Task: estimate the r²SCAN result for Cd2Zn3S4Te in R3m (on the lattice of Mg2Zn3S4Te) (remark: doubtful: the gap is so narrow that the bands may be crossed or inverted).
Answer: calculated Eg^dir 0.103 eV

Q: What does r2SCAN+rVV10 give for Na3USn2Se6 (sodium uranium tin selenide) in C2/m?
A: The E_coh is 3.83 eV/atom, the mass density is 5.41 g/cm3 and the E_form (SOC) is -1.117 eV/atom.

Q: What does DSH give for CuAuF5 (copper gold fluoride) in C2/c?
A: The calculated largest spacing between adjacent energy levels near the Fermi level is 5.521 eV, the calculated E_LUMO − E_HOMO is 5.521 eV and the largest on-site spin moment is 0.909 μB.

Task: estimate the r2SCAN+U result for CsTiP2O7 in P21/c.
Answer: electric field gradient Vzz at Cs -7.99 ×10²¹ V/m², EFG asymmetry (Cs) 0.80, absolute value of eQV_zz/h at the cesium nucleus 0.663 MHz, highest nuclear quadrupole resonance frequency of cesium 0.132 MHz, electric field gradient Vzz at Ti 6.61 ×10²¹ V/m² and EFG asymmetry (Ti) 0.11

Task: estimate the r2SCAN+rVV10 result for CaAu2Si2 (calcium gold silicide) in I4/mmm.
Answer: bulk modulus B 109 GPa

Q: What does PET-OMAD-S (machine-learned potential) give for Ta5W2 in R-3m?
A: The bulk modulus B is 200 GPa.

Q: What does r²SCAN give for BiIn2SbO8 in Cmmm (at 600 K)?
A: The third-order force as a percentage of the second-order force for classical thermal displacements is 20, the percentage of the inverse lifetime of heat-carrying phonons due to four-phonon collisions is 13 and the coherence contribution to lattice thermal conductivity in percent is 5.

Task: estimate the r²SCAN result for the Ta-Nb-Fe compound Ta2NbFe9 in R-3m.
Answer: formation energy per atom 0.03 eV/atom

Q: What does r²SCAN give for the La-Ag-Zn compound La2Ag2Zn15 in R-3m?
A: The volume per atom is 16.6 Å³ per atom.

Q: What does r2SCAN+U+rVV10 give for Sr3MnBr8 in C222?
A: The μ_0M_s is 0.13 T.

Q: What does r2SCAN+rVV10 give for CaMgTe2 (calcium magnesium telluride) in Fd-3m?
A: The hydrogenic donor binding energy is 33.1 meV, the donor Bohr radius is 14.5 Å and the static permittivity εs in the screened Coulomb potential of a point charge is 14.9.

Q: What does HSE06 give for Ba2CoO4 (barium cobalt oxide) in P21/c?
A: The calculated minimum direct band gap is 3.08 eV.

Q: What does r²SCAN give for Mg3MnS4 (magnesium manganese sulfide) in P-43m?
A: The avg. Bader vol. (Mg) is 6.3 Å^3, the avg. Bader vol. (Mn) is 14.4 Å^3 and the avg. Bader vol. (S) is 36.6 Å^3.

Task: estimate the r2SCAN with HSE06 band edges result for a H_{i} center in double perovskite calcium magnesium tungstate (in the growth that favours it most) (remark: further charges may be stable).
Answer: energy of defect formation with the Fermi level at the gap centre 0.42 eV

Q: What does r²SCAN give for Pr2CuO4 in Cmce?
A: The mh* (∥ c) is 0.61 m0, the mh* along a is 5.4 m0 and the hole mass along the b-axis is 8.1 m0.

Task: estimate the r2SCAN+rVV10 result for La4Bi2N in I4/mmm.
Answer: La 5d partial density of states at the Fermi level per eV per La atom 0.79, La 4f partial density of states at the Fermi level per eV per La atom 0.098, Bi 6s partial density of states at the Fermi level per eV per Bi atom 0.006, Bi 6p partial density of states at the Fermi level per eV per Bi atom 0.092 and N 2p partial density of states at the Fermi level per eV per N atom 0.064

Task: estimate the r2SCAN+rVV10 result for hexagonal potassium antimonide.
Answer: bulk modulus B 14 GPa

Q: What does non-SCC DFTB (tight binding) give for beta-cristobalite silica in I-42d (+4.5% biaxial strain in the (110) plane, other dimensions held)?
A: The lowest zone-centre optic mode frequency (negative when imaginary) is 105.3 1/cm.

Task: estimate the r²SCAN result for the Sr-Mg-Al compound Sr4Mg3Al5 in P63/mmc.
Answer: small-sphere absorption in water over the 400–700 nm range 18 μm²/μm³ and small-sphere absorption in water over the 700–1350 nm range 4.2 μm²/μm³

Task: estimate the r²SCAN result for lanthanum dissolved at low concentration in Hf3Al3N (hafnium aluminum nitride) in Fd-3m (remark: it replaces Hf; with a chemical potential of -0.44 eV for the replaced atom).
Answer: ΔH_sol (elemental solute reference) 1.74 eV

Task: estimate the r²SCAN result for the La-Cu-Zn compound LaCu2Zn5 in Immm.
Answer: C44 16.2 GPa, C55 33.2 GPa and C66 47.2 GPa

Task: estimate the HSE06 result for the (0001) surface of HgP2 in R3m (ending in Hg over P, from the bulk band edges).
Answer: surface ionization energy 5.09 eV

Q: What does GW (G₀W₀@r2SCAN) give for BaMnSbF in P4/nmm?
A: The calculated minimum direct band gap is 1.62 eV, the calculated band gap including spin-orbit coupling is 1.47 eV, the QP weight at the VBM is 0.74 and the renormalisation factor Z at the conduction-band minimum is 0.74.

Q: What does HSE06 give for the (11-20) surface plane of Sr-Ca-La compound Sr2Ca4La in P3m1 (7.8 Å film)?
A: The electronic density of states near the Fermi level (within about 0.2 eV) is 1.106 states/eV per atom.

Task: estimate the r2SCAN+rVV10 with HSE06 band edges result for a V_{N} center in C6H4Ag2N8 in Pna21 (site 4a at 0.15 0.28 0.47) (remark: further charges may be stable; Its formation energy is below zero at every Fermi level, so either the crystal takes up this defect in bulk, or a competing phase that would limit it isn't listed).
Answer: (+1/0) CTL above the VBM 1.91 eV and (+1/0) CTL below the CBM 0.93 eV

Task: estimate the r2SCAN+U result for Sr3CaMnTi3O12 in Pma2.
Answer: VB1–VB2 splitting in the spin channel of the VBM 0.00 eV

Q: What does HSE06+D3 give for CS14 in R-3m (at 6 GPa)?
A: The ΔV/V0 is -27.98 %.

Q: What does r2SCAN+U give for Bi2MnInO6 (bismuth manganese indium oxide) in P1?
A: The volume per atom is 13.6 Å³ per atom.

Q: What does PBEsol + spin-orbit coupling give for cubic CaAuBi?
A: The bulk resistivity at room temperature is 27.0 uOhm cm.

Q: What does r2SCAN+rVV10 give for WMo3Te6Se2 in P3m1?
A: The DOS at EF with SOC is 0.014 per eV per atom.

Q: What does PET-MAD-S 1.6 (machine-learned potential) give for La2SSe2 in C2/m (remark: without LO-TO splitting)?
A: The highest-frequency Γ mode without LO–TO splitting is 230 1/cm.

Q: What does r²SCAN give for the (101) surface plane of Sr5La6Nb4O24 (strontium lanthanum niobium oxide) in I41/a (remark: may be polar)?
A: The E_surf is 1.15 J/m^2.